Calculated properties

Task: estimate the HSE result for RhAgCu₂ (space group Pmm2).
Answer: conventional cell volume (Z = 1) 55.70 Å³

Task: estimate the r2SCAN+rVV10 result for Ir₂Te₃ (space group Pbcn).
Answer: cell volume V 444.6 Å³ and number of atoms in the cell 20

Task: estimate the PET-OMat-S (machine-learned potential) result for HfNi₃ (space group Pm-3m).
Answer: volume of the unit cell 51.40 Å³ and number of atoms in the cell 4

Task: estimate the PET-OMAD-S (machine-learned potential) result for CuAu-ordered GaP₀.₅As₀.₅ (space group P-4m2).
Answer: cell volume (4 atoms) 85.47 Å³

Q: What does PET-OMat-S (machine-learned potential) give for BaSrZr₂O₆ (space group P4/mmm)?
A: The unit cell volume is 148.6 Å³ and the number of formula units Z is 1.

Q: What does MACE-MPA-0 (machine-learned potential) give for NiAs-type CrSb (space group P6₃/mmc)?
A: The volume of the conventional unit cell (4 atoms) is 84.92 Å³.

Q: What does PBE0 give for MoCl₃ (space group R-3c) (remark: not the ground state)?
A: The cell volume (hexagonal axes, Z = 6) is 549.9 Å³.

Q: What does GGA-PBEsol give for TaAs2 (space group C2/m)?
A: The unit cell volume is 212.3 Å³, the number of atoms in the cell is 12 and the volume per atom is 17.69 Å³.

Task: estimate the r²SCAN result for Ag₃Sb₁₁ (space group Cm).
Answer: unit cell volume (Z = 2) 944.6 Å³ and volume per atom 33.74 Å³

Task: estimate the r²SCAN result for SrGeF₆ (space group R-3m).
Answer: unit cell volume (hexagonal axes, 24 atoms) 297.8 Å³

Q: What does GGA-PBEsol give for B2 MgSc?
A: The unit cell volume (2 atoms) is 45.23 Å³ and the volume per atom is 22.61 Å³.

Q: What does r²SCAN give for LiMgIrSn (space group F-43m)?
A: The conventional cell volume (16 atoms) is 258.9 Å³ and the volume per atom is 16.18 Å³.

Q: What does PET-OMat-S (machine-learned potential) give for B2 AgLa?
A: The conventional cell volume is 56.38 Å³ and the number of formula units Z is 1.

Q: What does HSEsol give for Sr4Th3Sn2As8 (space group P-3m1)?
A: The cell volume (17 atoms) is 478.9 Å³ and the volume per atom is 28.17 Å³.

Task: estimate the PET-OMat-S (machine-learned potential) result for Ba₂LaFe₃O₉ (space group P-3m1).
Answer: volume of the unit cell (15 atoms) 190.0 Å³ and volume per atom 12.67 Å³

Task: estimate the GGA-PBE result for Ge₂InSbTe₅ (space group Cm).
Answer: cell volume V (Z = 2) 587.3 Å³

Q: What does GGA-PBEsol give for Tl₂BiSbO₈ (space group Immm)?
A: The volume of the unit cell is 332.0 Å³ and the number of formula units Z is 2.

Task: estimate the r²SCAN result for Zn₃GeO₅ (space group P2₁/c).
Answer: volume of the unit cell 433.4 Å³ and number of formula units Z 4

Task: estimate the GGA-PBE result for Sr₂RuTaO₆ (space group P4/mmm).
Answer: unit cell volume 130.4 Å³, number of atoms in the cell 10 and volume per atom 13.04 Å³

Q: What does vdW-DF2 give for chalcopyrite AgGaS₂ (space group I-42d)?
A: The unit cell volume (16 atoms) is 392.6 Å³ and the volume per atom is 24.54 Å³.

Q: What does r²SCAN give for LaOs₂B₂ (space group Fddd)?
A: The conventional cell volume is 615.2 Å³ and the number of atoms in the cell is 40.

Task: estimate the r2SCAN+D3(BJ)+SOC result for C6H8N2O2 (space group P21/c).
Answer: unit cell volume (36 atoms) 303.0 Å³ and volume per atom 8.416 Å³

Task: estimate the GGA-PBEsol result for TaVO₄ (space group P-42₁m).
Answer: cell volume V 130.2 Å³ and number of atoms in the cell 12

Q: What does r2SCAN+rVV10 give for In₃GaN₄ (space group P-43m)?
A: The unit-cell volume is 115.1 Å³ and the number of formula units Z is 1.

Q: What does PET-MAD-S 1.6 (machine-learned potential) give for ordered HgS₀.₈Se₀.₂ (space group Immm)?
A: The volume of the conventional unit cell is 435.2 Å³ and the number of atoms in the cell is 20.

Task: estimate the PET-OMat-S (machine-learned potential) result for LaTe₂ (space group P2₁/c).
Answer: unit-cell volume 389.8 Å³ and number of atoms in the cell 12

Q: What does WC give for wurtzite HgTe (space group P63mc)?
A: The unit-cell volume is 138.6 Å³, the number of formula units Z is 2 and the volume per atom is 34.66 Å³.

Q: What does r²SCAN give for SrPd4Au8 (space group I4/mmm)?
A: The unit cell volume (26 atoms) is 477.9 Å³ and the volume per atom is 18.38 Å³.

Q: What does r²SCAN give for ZrZnGaAl (space group I4/mmm)?
A: The unit cell volume (16 atoms) is 271.7 Å³.

Task: estimate the r2SCAN+rVV10 result for Rb₂LiScI₆ (space group I4/m).
Answer: unit-cell volume (20 atoms) 762.0 Å³

Task: estimate the GGA-PBEsol result for ordered BaSe₀.₈Te₀.₂ (space group I4/m).
Answer: volume of the conventional unit cell 729.0 Å³, number of atoms in the cell 20 and volume per atom 36.45 Å³

Q: What does LDA give for Al3NAs2 (space group P3m1)?
A: The volume of the conventional unit cell is 107.2 Å³, the number of atoms in the cell is 6 and the volume per atom is 17.87 Å³.